RbAu(SeO4)2 in C2/m, conduction electrons | HSE06+SOC | Seebeck coefficient S at T = 600 K and doping concentration 1e+18 cm⁻³ -750 uV/K | Seebeck coefficient S at T = 600 K and doping concentration 1e+19 cm⁻³ -552 uV/K | Seebeck coefficient S at T = 600 K and doping concentration 1e+20 cm⁻³ -352 uV/K | Seebeck coefficient S at T = 600 K and doping concentration 1e+21 cm⁻³ -147 uV/K
K3Ce3GeS8 in R-3m | r²SCAN+rVV10 | density of states at the Fermi energy 0.92 per eV per atom
AuSbTe in C2/c, (110) surface plane, top layer AuTe, then Sb | r²SCAN+rVV10 | mean tensile surface stress (τ11 + τ22)/2 0.2 N/m
Ta2VC in P63/mmc | r2SCAN | wavenumber of the lowest-lying optical phonon at the Brillouin zone centre (negative if imaginary) -101.4 cm-1
MgCl2(0001) [P-3m1] deposited on CuBSe2(101) [I-42d] | r²SCAN+rVV10 with HSE06 band edges | valence band lineup (MgCl2 measured from CuBSe2) -3.82 eV | conduction band lineup (MgCl2 measured from CuBSe2) 0.835 eV
K3PaSn2S6 in C2/m | r²SCAN+rVV10 | shortest Pa–S distance 2.67 Å | shortest Sn–S distance 2.89 Å | shortest K–S distance 3.13 Å
MoPd4Cu in Pmmm | r2SCAN | 11 component of the elastic stiffness tensor in Voigt notation 339 GPa | 12 component of the elastic stiffness tensor in Voigt notation 164 GPa | 13 component of the elastic stiffness tensor in Voigt notation 108 GPa | 22 component of the elastic stiffness tensor in Voigt notation 270 GPa | 23 component of the elastic stiffness tensor in Voigt notation 170 GPa | 33 component of the elastic stiffness tensor in Voigt notation 334 GPa
HfTiPd in P4/mmm | r2SCAN | ε2^inter(3 eV) 11 | ε2^inter(5 eV) 9.9
rock-salt ZnS in Fm-3m | r2SCAN | formation energy -0.67 eV per atom [observed: ZnS (β, F-43m): formation enthalpy -203 kJ/mol]
Zr3PdCu2Al3 in P-62m, Au substituting for Cu, 1 in 12 | r2SCAN | density of states within about 0.4 eV of the Fermi energy 0.494 states/eV per atom
diamond cubic Si in Fd-3m, at 600 K | r2SCAN | Λ_median of heat-carrying phonons 140 nm | median speed of heat-carrying phonons 4.8 km s⁻¹ | median relaxation time τ of the heat carriers 26 ps
La3Ru2Ga2 in P21/m | r2SCAN | avg. Bader charge (La) 1.20 e | avg. Bader charge (Ru) -1.18 e | avg. Bader charge (Ga) -0.62 e
Y3SbP in Pnma | r²SCAN+rVV10 | magnetization M 0.04 μ_B/atom
melt-quenched amorphous Ge–Te–Se (48 at.% Ge, 14 at.% Te and 38 at.% Se) | r²SCAN+rVV10 (remark: a learned potential made the glass; this method failed its lab check; its conductivities tend to be low) | diffuson thermal conductivity (Allen-Feldman) at 300 K 0.186 W/(m K) | heat diffusivity at 300 K 0.130 mm²/s
KMoO2(PO4) in Fddd | r2SCAN | electron effective mass along the a axis 2.1 m_0 | electron effective mass along c 12 m_0 | electron effective mass along [010] 13 m_0
stannite Cu2CdSiTe4, Cu_{Cd} defect | HSE06 | (0/-) thermodynamic transition level above the valence band edge 0.04 eV | (0/-) thermodynamic transition level below the conduction band edge 1.25 eV
Re5Fe in Cmmm, same cell size and shape as Mn5Fe | HSE12s | density of states within about 0.2 eV of the Fermi energy 0.479 states/eV per atom
Na2InUCl8 in P2/m | HSE06 | calculated direct band gap 1.48 eV
Sc11Nb3O24 in P1, Sc_{i} defect, under the most favorable growth conditions for the defect | r²SCAN with HSE06 band edges | ΔEf(q = +3) with the Fermi energy at the VBM -6.92 eV | ΔEf(q = +2) with the Fermi energy at the VBM -3.54 eV
BeIn2SnAs2P2 in C2 | r2SCAN | cell volume per atom 23.9 A^3/atom
Nb6FeIn in Pm-3 | r2SCAN | avg. Bader charge (Nb) 0.27 e | avg. Bader charge (Fe) -0.73 e | avg. Bader charge (In) -0.89 e
CrTiNbO6 in P312 | r²SCANh | formation energy -2.92 eV per atom
Pt2B(0001) [P63/mmc]/HfZrO4(102) [P21] [ferroelectric hafnia (210)] interface | r²SCAN+rVV10 | d_min (film–substrate) 2.04 Å | interfacial dipole 0.910 eV
Li3Tc2O6 in C2/m | r2SCAN | ⟨V_Bader⟩(Li) 2.9 Å³ | ⟨V_Bader⟩(Tc) 9.9 Å³ | ⟨V_Bader⟩(O) 12.9 Å³
alpha-Al2O3 in R-3c, N_{O}–Zn_{Al} center | HSE06 (remark: the host may rearrange around N_O–Zn_Al(+3)) | (3+/2+) thermodynamic transition level above the valence band edge 0.90 eV | (3+/2+) thermodynamic transition level below the conduction band edge 7.21 eV
C6H14Cl4CoP2 in P21/c | rVV10 | maximum atom-resolved spin moment 2.417 μB
NiCu2 in P-3m1, Cu_{Ni}^× defect, 27-atom supercell, Cu-rich conditions | HSE06 (remark: doubtful: it includes the strain energy of another functional's geometry) | defect formation enthalpy ΔHf -1.96 eV
K2Cu3GaSe4 in C222 | r²SCAN+rVV10 | magnetization M 0.00 μ_B/atom
K2NiF4-type Ba2ZrS4, Ba_{i} defect, under the most favorable growth conditions for the defect | r²SCAN+rVV10 with HSE06 band edges (remark: further charges may be stable; The perfect crystal gains by a distortion that a defect or a carrier set off in another calculation, so it is probably unstable at 0 K, and these numbers are for the undistorted form) | ΔEf(q = +2) with the Fermi energy at the VBM -1.56 eV | ΔEf(q = +1) with the Fermi energy at the VBM -0.22 eV | ΔEf(q = 0) with the Fermi energy at the VBM 1.13 eV
Ba2Pd4BiSb3 in P-4m2 | r²SCAN+rVV10 | density of states at the Fermi energy 0.46 per eV per atom
AgScP2S6 in P-31c | r²SCAN and r²SCAN+rVV10 | ion-clamped dielectric constant 6.14 | ε_ion 3.89 | index of refraction 2.48 | birefringence 0.517 | reflectivity below the band gap 0.181 | electronic dipole polarizability 32.0 Å³ per formula unit
BaLaCuS3 in Pnma | r2SCAN | 1D u_rms(Ba) at 0 K 0.038 Å | 1D u_rms(La) at 0 K 0.037 Å | 1D u_rms(Cu) at 0 K 0.052 Å | 1D u_rms(S) at 0 K 0.052 Å